Formula & System & Functional & Remark & Electron barrier [eV] & Hole barrier [eV] & experiment \\
\hline
NiSb2/GaN(10-10) & - & r2SCAN with HSE06 band edges & this method failed its lab check & 0.98 & 2.17 & - \\
Si→S substitution at the CoSi2/Si(111) interface (type B) & 1.95×10¹⁴ per cm² & DFT-r2SCAN & a lone dopant may differ; an idealized interface; this method failed its lab check & 0.27 & 0.51 & - \\
hexagonal Tm(0001)/orthorhombic Rb2PtS2(011) interface & - & r2SCAN+rVV10 with HSE06 band edges & this method failed a lab check: a barrier's change between two metals on one substrate; 4f levels left out & 0.33 & 2.08 & - \\
I4/mmm TiGa3(001) on P4/nmm TmOI(001) & - & r2SCAN+rVV10 with HSE06 band edges & this method failed a lab check: a barrier's change between two metals on one substrate; 4f levels left out & 0.734 & 3.28 & - \\
Cmcm TiSi2(021) on Fd-3m Si(110) & - & r2SCAN+rVV10 with HSE06 band edges & this method failed a lab check: a barrier's change between two metals on one substrate & 0.41 & 0.71 & TiSi2 on Si: Schottky barrier for electrons = 0.6 eV ((100) face, n-type Si, polycrystalline silicide), Schottky barrier for holes = 0.49 eV (p-type) \\
Ca5Si3 on Si(001), with segregated Te & - & r2SCAN with HSE06 band edges & this method failed its lab check & 0.67 & 0.45 & - \\
RhIn/c-BN(110) & - & r2SCAN with HSE06 band edges & this method failed its lab check & 2.72 & 3.06 & - \\
VS2/1L MoSe2 & - & r2SCAN+rVV10 with HSE06 band edges & this method failed a lab check: a barrier's change between two contacts, against spectra & 1.478 & 0.327 & - \\